First-principles data

melt-quenched amorphous ZnInOx (Zn:In = 74:26); r²SCAN+rVV10 (remark: a learned potential made the glass); density: 6.003 g/cm³; Young's modulus: 93.838 GPa; mean coordination of the cations: 4.480; mean bond length: 2.038 Å; formation energy: -1.591 eV/atom
Br7MoTc [#13]; r²SCAN+rVV10; density: 4.86 g/cm³; energy above competing phases: 8 meV/atom; cohesive energy: 3.21 eV/atom
Cl6CuFeRb2 [#225]; r²SCAN+U; density: 3.48 g/cm³
AlC2RuTi4 [#187]; r2SCAN meta-GGA; density: 5.408 g/cm³; mean distance to the nearest neighbour: 2.270 Å; lattice constant a: 3.018 Å; lattice constant c: 13.38 Å; mean distance from the Ti site to its 3 nearest neighbours: 2.113 Å
Ca2FeNbO6 [#14]; r2SCAN meta-GGA; density: 4.62 g/cm³; energy above competing phases: -11 meV/atom; cohesive energy: 6.10 eV/atom
amorphous Fe60Ge40; r2SCAN meta-GGA (remark: a learned potential made the glass; some cells are partly ordered); density: 7.71 g/cm³
Hf3P2S3 [#156]; r²SCAN+rVV10; density: 7.00 g/cm³; energy above competing phases: 57 meV/atom; cohesive energy: 6.08 eV/atom; states at Fermi level: 0.20 per eV per atom
melt-quenched amorphous Ta0.45Si0.3Hf0.25O2.23; r²SCAN+rVV10 (remark: a learned potential made the glass); density: 6.245 g/cm³; Young's modulus: 81.633 GPa; mean coordination of the cations: 5.144; mean bond length: 1.908 Å; formation energy: -3.146 eV/atom
T12-elemental silicon; r2SCAN meta-GGA; density: 2.24 g/cm³; cohesive energy: 4.61 eV/atom [expt.: Si (Fd-3m): cohesive energy = 4.64 eV per atom (at 0 K); Si (cubic, Fd-3m): density = 2.33 g/cm³ (298 K)]
Al4Ga4Mn4Zr [#139]; r2SCAN meta-GGA; density: 5.95 g/cm³; energy above competing phases: 60 meV/atom; cohesive energy: 3.72 eV/atom; states at Fermi level: 0.56 per eV per atom
Cu3SbTe4 [#121]; r2SCAN meta-GGA; density: 6.12 g/cm³; energy above competing phases: 10 meV/atom; cohesive energy: 3.00 eV/atom; states at Fermi level: 0.26 per eV per atom
melt-quenched amorphous Se0.6Ge0.2P0.12In0.08; r²SCAN+rVV10 (remark: a learned potential made the glass); density: 4.318 g/cm³; Young's modulus: 21.844 GPa; mean coordination: 2.807; mean bond length: 2.433 Å; formation energy: -0.217 eV/atom
melt-quenched amorphous Ta0.63Ga0.37O2.13; r²SCAN+rVV10 (remark: a learned potential made the glass); density: 6.74 g/cm³
melt-quenched amorphous Sb0.52Te0.36Sn0.12; r²SCAN+rVV10 (remark: a learned potential made the glass); density: 6.13 g/cm³
melt-quenched amorphous Ta0.72Zr0.28O2.36; r²SCAN+rVV10 (remark: a learned potential made the glass); density: 7.14 g/cm³
W4Re4Si16H [Pmm2], no spin; r2SCAN meta-GGA; density: 9.96 g/cm³; cohesive energy: 5.72 eV/atom; states at Fermi level: 0.339 per eV per atom
Fe3Pd8 [C2/m]; r2SCAN meta-GGA; density: 10.71 g/cm³; energy above competing phases: 7 meV/atom; cohesive energy: 4.40 eV/atom; states at Fermi level: 0.48 per eV per atom
Cu3Mg4Zn11 [#2]; r2SCAN meta-GGA; density: 6.26 g/cm³; cohesive energy: 2.08 eV/atom; states at Fermi level: 0.223 per eV per atom
ZrO2 (zirconium oxide) [#60]; r2SCAN meta-GGA; density: 5.48 g/cm³; cohesive energy: 7.49 eV/atom [expt.: ZrO2 (baddeleyite, P21/c): density = 5.85 g/cm³; ZrO2 (monoclinic, P21/c): cohesive energy = 7.562 eV per atom (0 K)]
MnF3 [C2/c]; r²SCAN+U; density: 3.67 g/cm³ [expt.: density = 3.701 g/cm³ (monoclinic, VF3 type, powder, 291 K, X-ray diffraction)]
amorphous Al47Si38Sr15 oxynitride with 37% N; a learned potential; density: 3.159 g/cm³; number density: 78.459 atoms/nm³; mean coordination of the cations: 4.562
Mo3Nb2Ni7P11S2 [#156]; r2SCAN meta-GGA; density: 6.09 g/cm³; energy above competing phases: 31 meV/atom; cohesive energy: 4.89 eV/atom; states at Fermi level: 0.29 per eV per atom
AlB2N2P [#156]; r2SCAN meta-GGA; density: 3.144 g/cm³; mean distance to the nearest neighbour: 1.710 Å; lattice constant a: 2.975 Å; lattice constant c: 14.82 Å; mean distance from the Al site to its first shell of neighbours: 1.845 Å
Sr(OH)Cl (strontium hydroxide chloride) [#186]; r2SCAN meta-GGA; density: 3.13 g/cm³; energy above competing phases: -49 meV/atom; cohesive energy: 4.42 eV/atom